We ran TM on ScGaAlN₃ (P3m1) and found that its volume of the unit cell (6 atoms) is 58.36 Å³ and its volume per atom is 9.726 Å³.
When Y₃Pd₂ (R3̄) is calculated with r2SCAN meta-GGA, the volume of the unit cell (hexagonal axes, Z = 9) is 1104 Å³.
We ran SevenNet-0 (machine-learned potential) on YbTe (Fm-3m) and found that its volume of the unit cell (8 atoms) is 255.1 Å³.
When CuAgCdSiSe₂Te₂ (P1) is calculated with HSE06 hybrid DFT, the volume of the unit cell is 215.6 Å³ and the number of atoms in the cell is 8.
We ran PET-OMat-S (machine-learned potential) on HfWN₂ (P4/mmm) and found that its volume of the unit cell is 43.80 Å³ and its number of atoms in the cell is 4.
We ran r2SCAN meta-GGA on strontium lithium nitridoaluminate (P1̄) and found that its volume of the unit cell is 413.3 Å³, its number of atoms in the cell is 36 and its volume per atom is 11.48 Å³.
When RbNa₂As (Fm3̄m) is calculated with vdW-DF3-opt1, the volume of the unit cell (16 atoms) is 413.5 Å³.
When NiZn₂Al₆ (P6̄2m) is calculated with r2SCAN meta-GGA, the volume of the unit cell (9 atoms) is 134.8 Å³ and the volume per atom is 14.98 Å³.
We ran r2SCAN meta-GGA on AuTi₂As₃ (P4̄m2) and found that its volume of the unit cell is 104.1 Å³ and its number of atoms in the cell is 6.
When InGa₅PBi₅ (P3m1) is calculated with PET-MAD-S 1.6 (machine-learned potential), the volume of the unit cell (12 atoms) is 372.4 Å³.
We ran r2SCAN meta-GGA on MnFeGe (P3̄m1) and found that its volume of the unit cell is 78.78 Å³ and its number of formula units Z is 2.
When WMo₃N₄ (P3̄m1) is calculated with DFT (PBEsol), the volume of the unit cell is 78.69 Å³ and the number of formula units Z is 1.
We ran DFT (PBEsol) on PtO₂F (C222₁) (remark: doubtful) and found that its volume of the unit cell (16 atoms) is 218.1 Å³.
When TiVIr₆ (P4/mmm) is calculated with r2SCAN meta-GGA, the volume of the unit cell (Z = 1) is 112.4 Å³.
We ran PET-OMat-S (machine-learned potential) on Li₂AuH₅ (I4mm) and found that its volume of the unit cell (16 atoms) is 156.5 Å³.
When Ba₈Mn₈O₂₃ (Amm2) is calculated with r2SCAN+U, the volume of the unit cell is 1070 Å³ and the number of atoms in the cell is 78.
We ran r2SCAN meta-GGA on K₄Pt₂Se₃S (C2) and found that its volume of the unit cell is 527.1 Å³, its number of formula units Z is 2 and its volume per atom is 26.35 Å³.
When TiZr₈ (P6/mmm) is calculated with DFT (PBEsol), the volume of the unit cell is 193.5 Å³ and the number of atoms in the cell is 9.
When Cs₆ZnAs₂Se (R3̄m) is calculated with r2SCAN+rVV10, the volume of the unit cell (hexagonal axes, Z = 3) is 1370 Å³.
When AlB₃As₄ (Imm2) is calculated with PET-MAD-S 1.6+D3(BJ) (machine-learned potential) (remark: doubtful: it relaxed to a cell whose proportions differ from the given one's by over 8%), the volume of the unit cell (16 atoms) is 331.7 Å³.
When Hf₂Ir (I4/mmm) is calculated with PET-MAD-S 1.6 (machine-learned potential), the volume of the unit cell is 112.3 Å³ and the number of atoms in the cell is 6.
When LiTa2N3 (Immm) is calculated with r2SCAN meta-GGA, the volume of the unit cell is 119.5 Å³ and the number of atoms in the cell is 12.
We ran PET-MAD-S 1.6+D3(BJ) (machine-learned potential) on IrSeF (P3m1) and found that its volume of the unit cell is 50.20 Å³, its number of atoms in the cell is 3 and its volume per atom is 16.73 Å³.
We ran DFT (PBE) on HfNbFe4 (F-43m) and found that its volume of the unit cell (Z = 4) is 327.3 Å³ and its volume per atom is 13.64 Å³.